First-principles data

Within PBE+D3, Sr$_2$CdP$_2$ in Ibam is found to have a cell volume V (20 atoms) of 537.1 Å³. Ge$_2$As$_2$O$_7$ in P$\bar{1}$ was studied in DFT (r2SCAN), where its unit cell volume (44 atoms) equals 700.5 Å³ and its volume per atom equals 15.92 Å³. AuCu3-type YSn3 in Pm-3m was studied in DFT (PBEsol), where its unit-cell volume equals 100.2 Å³ and its number of atoms in the cell equals 4. Li4TiO4 in Cmcm was studied in DFT (r2SCAN), where its unit cell volume (Z = 4) equals 355.0 Å³. Within DFT (PBE), KBaVS4 in I-4 is found to have a volume of the conventional unit cell of 420.1 Å³ and a number of atoms in the cell of 14. MgZnGe$_2$As$_4$ in Pc was studied in r²SCAN+rVV10, where its unit-cell volume (16 atoms) equals 374.1 Å³. PCl$_2$ in P$\bar{1}$ was studied in vdW-DF-C09, where its unit cell volume equals 145.9 Å³ and its number of atoms in the cell equals 6. HgV2O6 in C2/m was studied in DFT (r2SCAN), where its unit cell volume (Z = 2) equals 239.4 Å³. Sc$_4$Mg$_3$Ag$_3$ in R$\bar{3}$m was studied in DFT (r2SCAN), where its unit-cell volume (hexagonal axes) equals 620.4 Å³ and its number of atoms in the cell equals 30. Zr2PtNi3Si4 in P-4m2 was studied in DFT (PBEsol), where its cell volume V equals 139.6 Å³ and its number of atoms in the cell equals 10. CrPdP in P$\bar{6}$2m was studied in DFT (PBEsol), where its unit cell volume equals 122.0 Å³ and its number of formula units Z equals 3. Within DFT (PBE), Ag3Cu3Sn2 in Pm is found to have a conventional cell volume (8 atoms) of 137.4 Å³. Gd$_3$Ni$_7$BC in P6$_3$/mmc was studied in PBE+U, where its volume of the conventional unit cell equals 324.0 Å³ and its number of formula units Z equals 2. Within PET-OMat-S (machine-learned potential), Pb5S2Se2Te in R3m is found to have a volume of the conventional unit cell (hexagonal axes, 30 atoms) of 894.1 Å³. fcc Ir in Fm-3m was studied in DFT (r2SCAN), where its unit cell volume equals 57.02 Å³ and its number of atoms in the cell equals 4. Within DFT (r2SCAN), V$_3$Cr$_5$ in P4/mmm is found to have a cell volume V (8 atoms) of 102.0 Å³ and a volume per atom of 12.75 Å³. Cs$_2$RbBr$_3$ in Immm was studied in r²SCAN+rVV10, where its unit cell volume (Z = 2) equals 537.0 Å³. Within DFT (PBE), Mg$_2$Zn$_2$SeTe$_3$ in Fmm2 is found to have a unit cell volume (32 atoms) of 985.1 Å³. Within DFT (r2SCAN), Sc$_6$ZnGa in Fm$\bar{3}$m is found to have a volume of the unit cell (Z = 4) of 676.2 Å³ and a volume per atom of 21.13 Å³. GdGa$_2$ in P6/mmm was studied in DFT (r2SCAN), where its cell volume equals 63.81 Å³ and its number of atoms in the cell equals 3. PdAuAgIn in I$\bar{4}$m2 was studied in DFT (r2SCAN), where its cell volume V (Z = 2) equals 139.2 Å³ and its volume per atom equals 17.39 Å³. Ga$_2$AlNAs$_2$ in Pm was studied in MACE-MPA-0 (machine-learned potential), where its unit cell volume equals 225.8 Å³ and its number of formula units Z equals 2. LaNiGe in P-6m2 was studied in DFT (r2SCAN), where its unit cell volume equals 63.80 Å³, its number of formula units Z equals 1 and its volume per atom equals 21.27 Å³. Mg$_2$SnSiO$_6$ in C2/m was studied in rigid-ion Morse (force field), where its unit cell volume equals 197.2 Å³ and its number of formula units Z equals 2.